DFT results

Calculations on Mg2Al4ZrSiN8 (Pm, monoclinic) with r2SCAN meta-GGA yield a bulk modulus of 193 GPa.
Calculations on Sr3Ca5Mn3Fe5O24 (P1, triclinic) with r2SCAN+U yield a bulk modulus of 170 GPa.